Simulation summary

Q: What does r2SCAN give for gold gallium antimonide (Au$_6$Ga$_2$Sb) in C2/m, no. 12?
A: The Ga-site V$_{zz}$ is -1.60 ×10²¹ V/m², the gallium electric field gradient (EFG) asymmetry parameter is 0.67, the magnitude of C$_Q$(Ga) is 6.62 MHz, the frequency of the uppermost Ga NQR line is 3.55 MHz, the Sb-site V$_{zz}$ is -18.2 ×10²¹ V/m² and the antimony electric field gradient (EFG) asymmetry parameter is 0.04.

Q: What does r2SCAN give for Eu3TiO6 in Cmc21?
A: The Ti-site V$_{zz}$ is -5.35 ×10²¹ V/m², the titanium electric field gradient (EFG) asymmetry parameter is 0.25, the magnitude of C$_Q$(Ti) is 32.0 MHz and the frequency of the uppermost Ti NQR line is 6.80 MHz.

Task: estimate the r2SCAN result for BaFeSi3 in I4mm.
Answer: Ba-site V$_{zz}$ 0.41 ×10²¹ V/m², barium electric field gradient (EFG) asymmetry parameter 0.00, magnitude of C$_Q$(Ba) 2.32 MHz, frequency of the uppermost Ba NQR line 1.16 MHz, Fe-site V$_{zz}$ 5.42 ×10²¹ V/m² and iron electric field gradient (EFG) asymmetry parameter 0.00

Task: estimate the r2SCAN result for W$_6$B$_4$C in Pbam, no. 55.
Answer: C-site V$_{zz}$ 0.37 ×10²¹ V/m² and carbon electric field gradient (EFG) asymmetry parameter 0.95

Q: What does r2SCAN+rVV10 give for C15H17N3O in P-1?
A: The O-site V$_{zz}$ is -17.8 ×10²¹ V/m², the oxygen electric field gradient (EFG) asymmetry parameter is 0.25, the magnitude of C$_Q$(O) is 11.0 MHz and the frequency of the uppermost O NQR line is 3.26 MHz.

Task: estimate the r2SCAN result for intermetallic Sc$_3$WFe$_8$ in R3m, no. 160.
Answer: W-site V$_{zz}$ -3.81 ×10²¹ V/m² and tungsten electric field gradient (EFG) asymmetry parameter 0.00

Q: What does r2SCAN+rVV10 give for zinc tin bromide (ZnSn$_2$Br$_6$) in C2/c, no. 15?
A: The Zn-site V$_{zz}$ is -1.41 ×10²¹ V/m², the zinc electric field gradient (EFG) asymmetry parameter is 0.54, the magnitude of C$_Q$(Zn) is 4.15 MHz, the frequency of the uppermost Zn NQR line is 1.18 MHz, the Sn-site V$_{zz}$ is -8.80 ×10²¹ V/m² and the tin electric field gradient (EFG) asymmetry parameter is 0.15.

Task: estimate the r2SCAN result for intermetallic KSn$_2$ in P6$_3$/mmc, no. 194.
Answer: K-site V$_{zz}$ -0.11 ×10²¹ V/m², potassium electric field gradient (EFG) asymmetry parameter 0.00, magnitude of C$_Q$(K) 0.167 MHz and frequency of the uppermost K NQR line 0.083 MHz

Q: What does r2SCAN give for rhombohedral NaN$_3$?
A: The Na-site V$_{zz}$ is 0.188 ×10²¹ V/m², the sodium electric field gradient (EFG) asymmetry parameter is 0.00, the magnitude of C$_Q$(Na) is 0.472 MHz and the frequency of the uppermost Na NQR line is 0.236 MHz.

Q: What does r2SCAN give for intermetallic Mn$_2$Pd$_3$Au$_4$ in C2/m, no. 12?
A: The Mn-site V$_{zz}$ is 0.35 ×10²¹ V/m², the manganese electric field gradient (EFG) asymmetry parameter is 0.63, the magnitude of C$_Q$(Mn) is 2.76 MHz and the frequency of the uppermost Mn NQR line is 0.777 MHz.

Task: estimate the r2SCAN result for ScPaS3 in Cmcm, orthorhombic.
Answer: Sc-site V$_{zz}$ -0.56 ×10²¹ V/m², scandium electric field gradient (EFG) asymmetry parameter 0.17, magnitude of C$_Q$(Sc) 2.95 MHz and frequency of the uppermost Sc NQR line 0.631 MHz

Q: What does r2SCAN give for intermetallic Hf$_2$Rh$_3$Pd$_3$ in Pmmm, no. 47?
A: The Hf-site V$_{zz}$ is 1.73 ×10²¹ V/m², the hafnium electric field gradient (EFG) asymmetry parameter is 0.82, the magnitude of C$_Q$(Hf) is 141 MHz and the frequency of the uppermost Hf NQR line is 28.0 MHz.

Task: estimate the r2SCAN result for intermetallic La$_4$YMg$_5$ in P4/mmm, no. 123.
Answer: Y-site V$_{zz}$ 2.08 ×10²¹ V/m² and yttrium electric field gradient (EFG) asymmetry parameter 0.00

Task: estimate the r2SCAN result for Ho$_2$Be$_2$GeO$_7$ in P$\bar{4}$2$_1$m, no. 113.
Answer: Be-site V$_{zz}$ -0.45 ×10²¹ V/m², beryllium electric field gradient (EFG) asymmetry parameter 0.68, magnitude of C$_Q$(Be) 0.570 MHz and frequency of the uppermost Be NQR line 0.306 MHz

Task: estimate the r2SCAN+U result for TlBaVF6 in P3m1.
Answer: Tl-site V$_{zz}$ 0.096 ×10²¹ V/m², thallium electric field gradient (EFG) asymmetry parameter 0.00, Ba-site V$_{zz}$ -3.37 ×10²¹ V/m², barium electric field gradient (EFG) asymmetry parameter 0.00, magnitude of C$_Q$(Ba) 19.2 MHz and frequency of the uppermost Ba NQR line 9.62 MHz

Q: What does r2SCAN give for hafnium sulfide (HfS$_2$) in Fd$\bar{3}$m, no. 227?
A: The Hf-site V$_{zz}$ is -1.31 ×10²¹ V/m², the hafnium electric field gradient (EFG) asymmetry parameter is 0.00, the magnitude of C$_Q$(Hf) is 107 MHz, the frequency of the uppermost Hf NQR line is 22.9 MHz, the S-site V$_{zz}$ is -1.45 ×10²¹ V/m² and the sulfur electric field gradient (EFG) asymmetry parameter is 0.00.